1. NbW3S6Se2 (No. 156), Cl at the Se position (Cl_{Se}) (site 2 of 2), on 1 of 8 sublattice sites: r2SCAN+D3(BJ) electronic density of states near the Fermi level (within about 0.4 eV) 0.286 states/eV per atom
2. As2S2Se (R3m): GW (G0W0 from r2SCAN) theoretical band gap 0.93 eV [experiment: As2S2Se (amorphous): optical gap = 2.1 eV]
3. Rh5Ir (Amm2): r2SCAN DOS at the Fermi level 1.49 per eV per atom
4. Sc4MgGa5 (P4/mmm): r2SCAN (remark: metallic, and in good metals electrons carry most of the heat) B/G ratio 2.72, vl 4.79 km s⁻¹, transverse elastic wave velocity vt 2.38 km s⁻¹, mean sound velocity vm 2.67 km s⁻¹, ΘD 300 K, lower limit of lattice thermal conductivity 0.76 W m⁻¹ K⁻¹
5. Ga3Sn(BO3)4 (No. 155), 119Sn Mössbauer spectroscopy: r2SCAN δIS (Sn, rel. to CaSnO3 or SnO2) 2.72 mm/s, Sn Mössbauer ΔEQ 0.35 mm/s, tin electric field gradient (Vzz) -4.20 ×10²¹ V/m², Sn quadrupolar asymmetry parameter ηQ 0.00
6. RbPbScF6 (rubidium lead scandium fluoride) (No. 74): r2SCAN energy above hull (E_hull) 52 meV/atom, cohesive energy 4.83 eV/atom, calculated density 4.62 g/cm^3, SOC-corrected formation energy -3.358 eV/atom
7. Ti-Al compound Ti3Al (No. 194): r2SCAN real part of the dielectric function at 633 nm 5.1, ε2 at 633 nm 25
8. Zr5TaSi4 (zirconium tantalum silicide) (No. 83): r2SCAN root-mean-square displacement of Zr along one axis at 298 K 0.059 Å, root-mean-square displacement of Ta along one axis at 298 K 0.059 Å, root-mean-square displacement of Si along one axis at 298 K 0.064 Å
9. C12H6Li2O4 (P21/c), S on O's site, site 4e at 0.08 0.04 0.69, in equilibrium with the phases into which the crystal would decompose: r2SCAN+rVV10 with HSE06 band edges defect formation energy at the valence band maximum (q = +1) 1.36 eV, defect formation energy at the valence band maximum (q = 0) 1.02 eV
10. Ba2CdP2 (Cmc21), (100) surface, 8.9 Å film: HSE06 theoretical band gap 1.17 eV
11. zinc-blende MgSe (F-43m), self-trapped hole: r2SCAN+rVV10 E_trap 0.11 eV, energy level above the valence band maximum 0.68 eV, distortion energy E_dist 0.57 eV
12. CrTa11N12 (chromium tantalum nitride) (No. 5): r2SCAN maximum atomic magnetic moment μ_max 1.85 μB, saturation magnetic polarisation Js 0.05 T, absolute DOS spin polarization at EF 40 %, energetic preference for ferromagnetism over the lowest-lying alternative ordering 5 meV per magnetic atom
13. Tl3RhO6 (thallium rhodium oxide) (No. 148): r2SCAN C15 10.3 GPa
14. Co-Ag-Al compound Co3AgAl4 (No. 229): MACE-MPA-0 (machine-learned potential) bulk modulus B 163 GPa
15. LaInSe2 (lanthanum indium selenide) (No. 38), p-type carriers: r2SCAN with spin–orbit coupling (remark: The undoped crystal's own electrons and holes change the coefficient by 10 μV/K or more up to 10¹⁸ per cm³ at 300 K, up to 10¹⁹ at 600 K and up to 10²⁰ at 900 K, and the second set's often at heavier doping and lower temperature too. Those values hang on the gap, and on giving electrons and holes the same relaxation time. r2SCAN usually makes a gap too narrow. HSE06 gives these bands a gap of 0.32 eV) thermopower at 600 K for a doping level of 1e+18 cm⁻³ 74 μV/K, thermopower at 600 K for a doping level of 1e+19 cm⁻³ 175 μV/K, thermopower at 600 K for a doping level of 1e+20 cm⁻³ 133 μV/K
16. Rb2PbSn2Se4 (C2/m): r2SCAN+rVV10 b-axis hole effective mass 0.20 m₀, m* of holes at 7° from the a-axis 1.2 m₀, hole effective mass at 7° from the normal to the ab plane 8.3 m₀
17. AgRh(SO4)2 (No. 12): r2SCAN G 27.7 GPa, Young's modulus of elasticity 71.6 GPa, Poisson ratio (ν) 0.29, calculated density 4.48 g/cm^3, K 45.9 GPa, AU 1.9
18. Sc6Ge2PTe3 (No. 12): r2SCAN ⟨q_Bader⟩(Sc) 1.62 e, ⟨q_Bader⟩(Ge) -1.94 e, ⟨q_Bader⟩(P) -1.89 e, ⟨q_Bader⟩(Te) -1.31 e
19. CsAgPuSeS2 (No. 11): r2SCAN+rVV10 magnitude of ms(Pu) with SOC 3.93 μB, total spin mag. moment incl. SO coupling 3.88 μB per formula unit
20. hexagonal Co(0001) deposited on hexagonal MoTe2(0001): r2SCAN+rVV10 (remark: this method failed a lab check: work of separation) interfacial work of separation 1.19 J/m^2
21. Ca5Sn2As6 (calcium tin arsenide) (No. 55), Ca diffusion via vacancies, ion charge: 2, path: the easiest: HSE06 on a learned potential's paths migration barrier 0.46 eV
22. Hf-Au-In compound HfAuIn (No. 216): r2SCAN one-dimensional root-mean-square displacement of indium at 0 K 3.5 pm, one-dimensional root-mean-square displacement of indium at 300 K 7.4 pm, one-dimensional root-mean-square displacement of hafnium at 0 K 3.0 pm, one-dimensional root-mean-square displacement of hafnium at 300 K 6.7 pm, one-dimensional root-mean-square displacement of gold at 0 K 2.9 pm, one-dimensional root-mean-square displacement of gold at 300 K 6.9 pm
23. Hf-Zr-Zn compound HfZr4Zn (No. 123), (100) plane strained biaxially by +1.5%: r2SCAN lattice parameter c 12.70 Å, calculated density 7.673 g/cm^3, average distance from each atom to its closest neighbor 3.051 Å, shortest Zn–neighbor distance in the first coordination shell 2.928 Å, first-shell Zn bond distance (max.) 3.269 Å, strain perpendicular to the (100) plane -1.427 %
24. GdCuSi (gadolinium copper silicide) (No. 194): r2SCAN modulus of the copper nuclear quadrupole coupling e²Qq/h 35.8 MHz, highest Cu NQR frequency 17.9 MHz, silicon electric field gradient (Vzz) -0.13 ×10²¹ V/m², Si quadrupolar asymmetry parameter ηQ 0.00
25. RbK2AlF6 (rubidium potassium aluminum fluoride) (No. 14): r2SCAN rubidium electric field gradient (Vzz) -2.91 ×10²¹ V/m², Rb quadrupolar asymmetry parameter ηQ 0.72, modulus of the rubidium nuclear quadrupole coupling e²Qq/h 9.39 MHz, highest Rb NQR frequency 5.08 MHz, potassium electric field gradient (Vzz) -1.41 ×10²¹ V/m², K quadrupolar asymmetry parameter ηQ 0.80
26. HgBeO2 (mercury beryllium oxide) (No. 4): r2SCAN+rVV10 ΔEf -1.64 eV/atom
27. NiGeP (Pmn21): r2SCAN bulk modulus B 133 GPa
28. Mg7Rh2In2 (Immm): r2SCAN absorptive part of the interband relative permittivity at 0.5 eV 59, absorptive part of the interband relative permittivity at 0.75 eV 54, absorptive part of the interband relative permittivity at 1 eV 40, absorptive part of the interband relative permittivity at 1.25 eV 26, absorptive part of the interband relative permittivity at 1.5 eV 20, absorptive part of the interband relative permittivity at 2 eV 18
29. Y5AlTe4 (yttrium aluminum telluride) (No. 87): r2SCAN+rVV10 tellurium 5p occupation number per atom 4.5, centre of gravity of the occupied Te 5p states with respect to the Fermi energy -4.33 eV
30. Zr2Pt2AlSb (zirconium platinum aluminum antimonide) (No. 122): r2SCAN ε(0) 20.2
31. PtAl4Si (platinum aluminum silicide) (No. 166), (10-10) slab, 4.9 Å thick: optB88-vdW electronic density of states near the Fermi level (within about 0.2 eV) 0.226 states/eV per atom
32. Na2PtS2 (sodium platinum sulfide) (No. 36): r2SCAN position of the strongest Raman peak 356 1/cm, area fraction of the most intense Raman line in per cent 21, differential Raman cross section per unit volume of the strongest line 420 ×10⁻⁹ per cm per sr, spectrally integrated Raman efficiency (all bands) 2000 ×10⁻⁹ per cm per sr, ⟨ε∞⟩ 5.69